IrTl₂Li₂O₆ [C2/m] by r2SCAN meta-GGA => sizes of spin moments (with spin-orbit coupling, Ir) 0.44 μB, net spin moment (with spin-orbit coupling) 0.88 μB per formula unit
IrCr₂B₂ [Immm] by r2SCAN meta-GGA => field gradient Vzz (Cr) -0.48 ×10²¹ V/m², field gradient's asymmetry (Cr) 0.75, quadrupole coupling size (Cr) 1.75 MHz, highest NQR line (Cr) 0.952 MHz, field gradient Vzz (B) 0.96 ×10²¹ V/m²